First-principles data

| formula | symmetry | functional | unit cell volume (Z = 2) [Å³] | volume per atom [Å³] |
|---|---|---|---|---|
| BaPt2As2 | P21/m | DFT (r2SCAN) | 211.7 | 21.17 |